Calculated properties

[DFT-r2SCAN] TiMoGa [No. 139]: E_above_hull = 79 meV/atom, cohesive energy = 4.70 eV atom⁻¹, N(EF) = 0.52 per eV per atom, unrenormalised electronic heat capacity coefficient = 3.66 mJ/(mol K²), mass density = 7.35 g/cm3
[r²SCAN+rVV10] Ag2MgSbS4 [No. 82]: E_above_hull = 136 meV/atom, cohesive energy = 3.36 eV atom⁻¹, N(EF) = 0.26 per eV per atom, unrenormalised electronic heat capacity coefficient = 4.96 mJ/(mol K²), mass density = 4.20 g/cm3, energy of formation including the spin-orbit interaction = -0.444 eV atom⁻¹
[DFT-r2SCAN] Ti3Ru2 [P4/mmm]: E_above_hull = 25 meV/atom, cohesive energy = 5.99 eV atom⁻¹, N(EF) = 0.63 per eV per atom, unrenormalised electronic heat capacity coefficient = 7.45 mJ/(mol K²), mass density = 7.69 g/cm3
[DFT-r2SCAN] Pd4AgGa [No. 65]: E_above_hull = 65 meV/atom, cohesive energy = 3.98 eV atom⁻¹, N(EF) = 0.33 per eV per atom, unrenormalised electronic heat capacity coefficient = 4.68 mJ/(mol K²), mass density = 11.06 g/cm3
[DFT-r2SCAN] LiAcPt2Si2 [No. 164]: E_above_hull = 0.0 meV/atom, cohesive energy = 5.30 eV atom⁻¹, N(EF) = 0.35 per eV per atom, unrenormalised electronic heat capacity coefficient = 4.92 mJ/(mol K²), mass density = 10.09 g/cm3, energy of formation including the spin-orbit interaction = -0.979 eV atom⁻¹
[DFT-r2SCAN] VNi6Zn3 [P21/m]: E_above_hull = 37 meV/atom, cohesive energy = 3.90 eV atom⁻¹, N(EF) = 0.56 per eV per atom, unrenormalised electronic heat capacity coefficient = 13.3 mJ/(mol K²), mass density = 8.77 g/cm3
[DFT-r2SCAN] YMgPd2 [No. 225]: E_above_hull = 28 meV/atom, cohesive energy = 4.30 eV atom⁻¹, N(EF) = 0.48 per eV per atom, unrenormalised electronic heat capacity coefficient = 4.52 mJ/(mol K²), mass density = 7.14 g/cm3
[r²SCAN+rVV10] Sr2MgIr [R3m]: E_above_hull = 73 meV/atom, cohesive energy = 3.49 eV atom⁻¹, N(EF) = 0.65 per eV per atom, unrenormalised electronic heat capacity coefficient = 6.16 mJ/(mol K²), mass density = 4.75 g/cm3, energy of formation including the spin-orbit interaction = -0.136 eV atom⁻¹
[DFT-r2SCAN] ScWIr6 [No. 123]: E_above_hull = 0.0 meV/atom, cohesive energy = 7.43 eV atom⁻¹, N(EF) = 0.45 per eV per atom, unrenormalised electronic heat capacity coefficient = 8.48 mJ/(mol K²), mass density = 19.5 g/cm3, energy of formation including the spin-orbit interaction = -0.572 eV atom⁻¹
[DFT-r2SCAN] PdAg [C2/m]: E_above_hull = 8 meV/atom, cohesive energy = 3.55 eV atom⁻¹, N(EF) = 0.35 per eV per atom, unrenormalised electronic heat capacity coefficient = 1.66 mJ/(mol K²), mass density = 11.12 g/cm3
[r²SCAN+rVV10] Sr6Sb2N [P21/c]: E_above_hull = 105 meV/atom, cohesive energy = 3.36 eV atom⁻¹, N(EF) = 0.46 per eV per atom, unrenormalised electronic heat capacity coefficient = 9.81 mJ/(mol K²), mass density = 4.47 g/cm3, energy of formation including the spin-orbit interaction = -0.907 eV atom⁻¹
[DFT-r2SCAN] Fe3Co [No. 11]: E_above_hull = 52 meV/atom, cohesive energy = 4.76 eV atom⁻¹, N(EF) = 0.42 per eV per atom, unrenormalised electronic heat capacity coefficient = 4.00 mJ/(mol K²), mass density = 8.18 g/cm3
[DFT-r2SCAN] CaAuIn [No. 187]: E_above_hull = 49 meV/atom, cohesive energy = 3.35 eV atom⁻¹, N(EF) = 0.41 per eV per atom, unrenormalised electronic heat capacity coefficient = 2.91 mJ/(mol K²), mass density = 8.04 g/cm3, energy of formation including the spin-orbit interaction = -0.726 eV atom⁻¹
[DFT-r2SCAN] ZrVW [No. 74]: E_above_hull = 11 meV/atom, cohesive energy = 6.18 eV atom⁻¹, N(EF) = 1.17 per eV per atom, unrenormalised electronic heat capacity coefficient = 8.28 mJ/(mol K²), mass density = 10.33 g/cm3, energy of formation including the spin-orbit interaction = -0.063 eV atom⁻¹
[r²SCAN+rVV10] Ca4S3 [No. 166]: E_above_hull = 43 meV/atom, cohesive energy = 4.67 eV atom⁻¹, N(EF) = 0.18 per eV per atom, unrenormalised electronic heat capacity coefficient = 2.94 mJ/(mol K²), mass density = 2.36 g/cm3
[DFT-r2SCAN] WIrP [No. 62]: E_above_hull = 189 meV/atom, cohesive energy = 6.48 eV atom⁻¹, N(EF) = 0.14 per eV per atom, unrenormalised electronic heat capacity coefficient = 1.02 mJ/(mol K²), mass density = 16.19 g/cm3, energy of formation including the spin-orbit interaction = -0.287 eV atom⁻¹